With r2SCAN+SOC, we obtain for TaRh₂Zn(100) in I4/mmm, #139 (10.2-Å-thick slab) a DOS within ~0.2 eV of E_F of 0.683 states/eV per atom.